Computed values

1. AgCuAl2O4 (P-6m2, #187), Al monovacancy (V_Al), at the chemical potential limit most favorable to the defect: r²SCAN with HSE06 band edges (remark: further charges may be stable) ΔEf(q = -2) with the Fermi energy at the VBM 5.94 eV, ΔEf(q = -3) with the Fermi energy at the VBM 6.64 eV
2. Sr2P6O17 (P21), Y on Sr's site, site 2a at 0.19 0 0.38, in the growth that favours it most: r²SCAN with HSE06 band edges ΔEf(q = +1) with the Fermi energy at the VBM -2.62 eV, ΔEf(q = 0) with the Fermi energy at the VBM 3.06 eV, ΔEf(q = -1) with the Fermi energy at the VBM 7.21 eV
3. Ca5Ga2Sb6 (Pbam), Te on Sb's site, site 4h at 0.16 0.09 0.5, in the growth that favours it most: r²SCAN+rVV10 with HSE06 band edges ΔEf(q = +1) with the Fermi energy at the VBM 0.63 eV, ΔEf(q = 0) with the Fermi energy at the VBM 0.99 eV, ΔEf(q = -1) with the Fermi energy at the VBM 1.42 eV
4. corundum-type indium oxide (R-3c, #167), interstitial O (O_i), at the chemical potential limit most favorable to the defect: r²SCAN with HSE06 band edges ΔEf(q = +2) with the Fermi energy at the VBM 1.48 eV, ΔEf(q = +1) with the Fermi energy at the VBM 1.93 eV, ΔEf(q = 0) with the Fermi energy at the VBM 2.99 eV, ΔEf(q = -1) with the Fermi energy at the VBM 5.98 eV, ΔEf(q = -2) with the Fermi energy at the VBM 8.68 eV
5. CsCdP3O9 (Pnma, #62), interstitial Cd (Cd_i), at the chemical potential limit most favorable to the defect: r²SCAN with HSE06 band edges (remark: further charges may be stable) ΔEf(q = +2) with the Fermi energy at the VBM -4.17 eV, ΔEf(q = +1) with the Fermi energy at the VBM -1.36 eV, ΔEf(q = 0) with the Fermi energy at the VBM 2.04 eV
6. Ag2MgGeO4 (I-4), F on O's site, in equilibrium with the phases into which the crystal would decompose: r²SCAN with HSE06 band edges ΔEf(q = +1) with the Fermi energy at the VBM 0.00 eV, ΔEf(q = 0) with the Fermi energy at the VBM 1.93 eV
7. Ca5P8 (C2/m, #12), N-on-P substitution (N_P), most favourable growth environment for this defect, position 4i, (x, y, z) = (0.28, 0, 0.74): r²SCAN with HSE06 band edges ΔEf(q = 0) with the Fermi energy at the VBM 0.94 eV
8. Cu2InBSe4 (I-4, #82), B monovacancy (V_B), at the chemical potential limit most favorable to the defect: r²SCAN with HSE06 band edges (remark: further charges may be stable) ΔEf(q = -3) with the Fermi energy at the VBM 3.88 eV
9. Ca2Hf7O16 (R-3, #148), interstitial O (O_i), at the chemical potential limit most favorable to the defect: r²SCAN with HSE06 band edges ΔEf(q = +2) with the Fermi energy at the VBM 1.19 eV, ΔEf(q = +1) with the Fermi energy at the VBM 1.48 eV, ΔEf(q = 0) with the Fermi energy at the VBM 2.30 eV, ΔEf(q = -1) with the Fermi energy at the VBM 4.76 eV, ΔEf(q = -2) with the Fermi energy at the VBM 5.66 eV
10. CsK2Sb (Fm-3m), Ba on K's site, in the growth that favours it most: r²SCAN+rVV10 with HSE06 band edges ΔEf(q = +1) with the Fermi energy at the VBM -0.79 eV, ΔEf(q = 0) with the Fermi energy at the VBM 0.96 eV
11. KLaTe2 (R-3m, #166), Mg-on-La substitution (Mg_La), at the chemical potential limit most favorable to the defect: r²SCAN+rVV10 with HSE06 band edges ΔEf(q = +1) with the Fermi energy at the VBM 0.97 eV, ΔEf(q = 0) with the Fermi energy at the VBM 1.08 eV, ΔEf(q = -1) with the Fermi energy at the VBM 1.63 eV
12. orthorhombic magnesium metasilicate perovskite, Al-on-Mg substitution (Al_Mg), at the chemical potential limit most favorable to the defect: r²SCAN with HSE06 band edges (remark: further charges may be stable) ΔEf(q = +1) with the Fermi energy at the VBM -3.30 eV, ΔEf(q = -1) with the Fermi energy at the VBM 12.40 eV
13. tetragonal SrSnO3 (I4/mcm), Sn vacancy, in the growth that favours it most: r²SCAN with HSE06 band edges ΔEf(q = +3) with the Fermi energy at the VBM 2.70 eV, ΔEf(q = +1) with the Fermi energy at the VBM 5.21 eV, ΔEf(q = 0) with the Fermi energy at the VBM 6.48 eV, ΔEf(q = -1) with the Fermi energy at the VBM 8.26 eV, ΔEf(q = -3) with the Fermi energy at the VBM 11.89 eV
14. HgCd3S4 (P-43m), In on Cd's site, in the growth that favours it most: r²SCAN+rVV10 with HSE06 band edges ΔEf(q = +1) with the Fermi energy at the VBM -1.15 eV, ΔEf(q = 0) with the Fermi energy at the VBM 0.50 eV
15. Au2(SeO3)2(SeO4) (Cmc21), interstitial Li, in equilibrium with the phases into which the crystal would decompose: r²SCAN+rVV10 with HSE06 band edges (remark: further charges may be stable) ΔEf(q = +1) with the Fermi energy at the VBM -1.24 eV
16. Tb3Cu3Sb4 (I-43d, #220), H interstitial (H_i), at the chemical potential limit most favorable to the defect: r²SCAN with HSE06 band edges ΔEf(q = +1) with the Fermi energy at the VBM 1.15 eV, ΔEf(q = 0) with the Fermi energy at the VBM 1.72 eV, ΔEf(q = -1) with the Fermi energy at the VBM 2.46 eV
17. Cd3BeSe4 (P-43m, #215), F-on-Se substitution (F_Se), at the chemical potential limit most favorable to the defect: r²SCAN+rVV10 with HSE06 band edges ΔEf(q = +1) with the Fermi energy at the VBM 0.52 eV, ΔEf(q = 0) with the Fermi energy at the VBM 2.07 eV, ΔEf(q = -1) with the Fermi energy at the VBM 3.00 eV
18. SrY2O4 (strontium yttrium oxide) (Fd-3m, #227), interstitial Sr (Sr_i), at the chemical potential limit most favorable to the defect: r²SCAN with HSE06 band edges (remark: further charges may be stable) ΔEf(q = +2) with the Fermi energy at the VBM -5.68 eV
19. AgP15 (P-1, #2), Ge-on-P substitution (Ge_P), most favourable growth environment for this defect, position 2i, (x, y, z) = (0.37, 0.55, 0.63): r²SCAN+rVV10 with HSE06 band edges ΔEf(q = +1) with the Fermi energy at the VBM 0.57 eV, ΔEf(q = 0) with the Fermi energy at the VBM 0.56 eV, ΔEf(q = -1) with the Fermi energy at the VBM 1.24 eV
20. Rb2PtCl6 (Fm-3m), Nd on Pt's site, in the growth that favours it most: r²SCAN+rVV10 with HSE06 band edges ΔEf(q = +1) with the Fermi energy at the VBM 2.48 eV, ΔEf(q = 0) with the Fermi energy at the VBM 2.51 eV, ΔEf(q = -1) with the Fermi energy at the VBM 3.61 eV
21. kesterite CZTSe, Sn-on-Zn antisite defect (Sn_Zn), at the chemical potential limit most favorable to the defect: r²SCAN with HSE06 band edges (remark: further charges may be stable) ΔEf(q = +2) with the Fermi energy at the VBM 0.04 eV, ΔEf(q = +1) with the Fermi energy at the VBM 0.56 eV
22. Cd2OSe (I-42d, #122), Cd-on-Se antisite defect (Cd_Se), at the chemical potential limit most favorable to the defect: r²SCAN with HSE06 band edges ΔEf(q = 0) with the Fermi energy at the VBM 0.51 eV
23. ScOCl (scandium oxychloride) (Pmmn, #59), Se-on-Cl substitution (Se_Cl), at the chemical potential limit most favorable to the defect: r²SCAN+rVV10 with HSE06 band edges (remark: further charges may be stable) ΔEf(q = +1) with the Fermi energy at the VBM -0.48 eV, ΔEf(q = 0) with the Fermi energy at the VBM 1.38 eV, ΔEf(q = -1) with the Fermi energy at the VBM 4.38 eV
24. InSiS3 (C2/m), Br on S's site, site 4i at 0.43 0 0.74, in the growth that favours it most: r²SCAN+rVV10 with HSE06 band edges (remark: further charges may be stable) ΔEf(q = +1) with the Fermi energy at the VBM -0.50 eV, ΔEf(q = -1) with the Fermi energy at the VBM 2.72 eV